| Formula | Symmetry | System | Method | Remark | Harmonic mean of the directional hole effective masses [mₑ] |
|---|---|---|---|---|---|
| rock-salt LiCl | Fm-3m | +3.6% biaxial strain in the (001) plane, other dimensions held | GGA-PBE | doubtful | 1.234 |
| ordered In₀.₅Al₀.₅Sb | P3m1 | uniaxial strain ε = +2% along [11-20] | GLLB-SC | - | 0.122 |
| LiF | - | uniaxial strain ε = +0.5% along [001] | GGA-PBEsol | doubtful | 2.298 |
| Ti₂SnO₆ | C2 | +2% equibiaxial strain in (001) | r²SCAN | doubtful | 4.539 |